First-principles data

According to rev-vdW-DF2, rhombohedral Ge2LaSbSe6 [R3] has a magnetic moment per formula unit of 0.00 μB. According to r2SCAN, monoclinic Y-Cu-Al compound Y8CuAl2 [C2/m] has a total moment μ_tot of 1.37 μB per formula unit.